Simulation summary

| compound | symmetry | system | method | remark | result |
|---|---|---|---|---|---|
| monoclinic HfO2 | P21/c | Mg–Ca complex (Mg(Hf)–Ca(Hf)) | HSE06 | Ca_Hf–Mg_Hf(-4) may not be converged | M_tot (q = -4) 0 μB |
| zinc-blende ZnS | - | S vacancy defect (Vac(S)) | HSE06 | - | M_tot (q = +2) 0 μB; M_tot (q = 0) 0 μB; M_tot (q = -1) 1 μB; M_tot (q = -2) 0 μB |
| α-quartz SiO2 | P3221 | vacancy–S complex (Vac(O)–S(O)) | HSE06 | - | M_tot (q = 0) 0 μB; M_tot (q = -1) 1 μB |
| magnesium oxide (MgO) | - | oxygen–magnesium divacancy (Vac(O)–Vac(Mg)) | HSE06 | - | M_tot (q = +1) 1 μB; M_tot (q = 0) 0 μB; M_tot (q = -1) 1 μB; M_tot (q = -2) 0 μB |